First-principles data

trigonal PdAuCu3In [P3m1]; PBEsol; unit-cell volume (6 atoms) 85.60 Å³
orthorhombic ordered Mg0.5Cd0.5O [Pna21]; r²SCANh; conventional cell volume (16 atoms) 219.8 Å³